[r2SCAN meta-GGA] Eu(SO4)(OH) (P21/c), Eu-151 Moessbauer spectrometry: isomeric shift of Eu referred to EuF3 = 0.6 mm/s
[r2SCAN meta-GGA] EuCu(SeO3)2 (C2/c), Eu-151 Moessbauer spectrometry: isomeric shift of Eu referred to EuF3 = -7.3 mm/s
[r2SCAN meta-GGA] Eu2(CN2)Cl2 (C2/m), Eu-151 Moessbauer spectrometry: isomeric shift of Eu referred to EuF3 = -13.4 mm/s, quadrupole coupling eQV_zz at the Eu site = 6.09 mm/s, principal component of the electric field gradient at the europium site = 4.84 ×10²¹ V/m², η_Q(Eu) = 0.41